Calculations on cuprostibite (dicopper antimonide) with LDA yield a magnetic moment per formula unit of 0.00 μB.
Calculations on tetragonal CsRaOs4P4 (P4/mmm) with r²SCAN yield a magnetic moment per formula unit of 0.00 μB.